CsRbCa2AsSb (P4mm) | LDA | volume 36.3 Å³/atom